Calculated properties

formula	symmetry	theory	result
rock-salt PbTe	Fm-3m	r2SCAN+rVV10	cell volume (Z = 4) 274.7 Å³
Ni6IrCu	P-6m2	r²SCAN	cell volume 89.60 Å³; number of formula units Z 1; volume per atom 11.20 Å³
NaGdAs₂O₇	C2	r²SCAN	cell volume 324.9 Å³; number of atoms in the cell 22
CaNb₂O₆	Pbcn	BEEF-vdW	cell volume (Z = 4) 473.4 Å³; volume per atom 13.15 Å³
CaHf₃S₆	I4₁/amd	r2SCAN+rVV10	cell volume (80 atoms) 1734 Å³
Ag₂Al	Cmcm	HSE	cell volume (12 atoms) 200.9 Å³
MnZn₆Ga₆	C2/m	r²SCAN	cell volume (Z = 2) 411.1 Å³
Ti2SnN	P63/mmc	r²SCAN	cell volume 116.0 Å³; number of atoms in the cell 8
Al₆BSb₇	R3m	PET-OMat-S (machine-learned potential)	cell volume (hexagonal axes) 1201 Å³; number of atoms in the cell 42
RuNbN2	P3m1	GGA-PBE	cell volume 50.40 Å³; number of atoms in the cell 4
Al₂SiTe	I-42d	WC	cell volume (Z = 4) 419.1 Å³; volume per atom 26.20 Å³
AgCu₂Sn	Pmn2₁	GGA-PBEsol	cell volume (8 atoms) 122.9 Å³